{"formula": "Ag₃Al₄C₂Ta₄", "sg": "P-3m1, #164", "case": "compare: mixture", "xc": "LDA against the same mixture relaxed again", "energy in LDA above the mixture of its competing phases [meV per atom]": 24}